First-principles data

Crystal  Symmetry  Method  Static birefringence Δn (IPA)  Static refractive index in the independent-particle approximation
sodium cobalt hydride Na2CoH5  No. 123  r2SCAN with independent particles and r2SCAN's gap, at long wavelengths  0.029  1.92
MgCdSi2Se6  No. 5  r2SCAN with independent particles and HSE06's gap, at long wavelengths  0.091  2.34
tetragonal BiOI  No. 129  r2SCAN+rVV10 with independent particles and r2SCAN+rVV10's gap, at long wavelengths  0.248  2.74
Sb12B2O21  P1  r2SCAN with independent particles and HSE06's gap, at long wavelengths  0.132  2.05